Computed values

| formula | symmetry | functional | GaN–GaAs mixing energy (P63mc endmembers as reference) [meV atom⁻¹] |
|---|---|---|---|
| Ga3AsN2 | Cmc21 | r2SCAN+rVV10 | 175.8 |